r²SCAN+rVV10 gives Ba2BiFeS5 (space group Pnma, orthorhombic) a G-modulus of 20.8 GPa, a Young's modulus of 52.3 GPa, a Poisson's ratio of 0.26, a ρ_calc of 4.89 g/cm^3, a bulk modulus of 34.3 GPa and a universal anisotropy index A^U of 1.1.